First-principles data

the NbC(100)–PbI2 monolayer interface was studied in r2SCAN+rVV10, where its unrelaxed work of adhesion equals 0.351 J/m2, its interfacial spacing equals 3.35 Å, its work function Φ of the contact equals 3.66 eV and its sheet-induced vacuum level shift equals 0.00205 eV. Within r2SCAN+rVV10, the ZrN(100)–antimonene monolayer interface (remark: the sheet didn't stay whole) is found to have an unrelaxed work of adhesion of 1.385 J/m2, an interfacial spacing of 3.047 Å, a work function Φ of the contact of 2.227 eV and a sheet-induced vacuum level shift of 1.619 eV. Within r2SCAN+rVV10, the Ti(0001)–WSe2 monolayer interface is found to have an unrelaxed work of adhesion of 1.49 J/m2, an interfacial spacing of 2.39 Å, a work function Φ of the contact of 4.66 eV and a sheet-induced vacuum level shift of -0.455 eV. Within r2SCAN+rVV10, monolayer MoS2 on Co(0001) is found to have an unrelaxed work of adhesion of 1.291 J/m2, an interfacial spacing of 2.177 Å, a work function Φ of the contact of 5.176 eV and a sheet-induced vacuum level shift of -0.301 eV.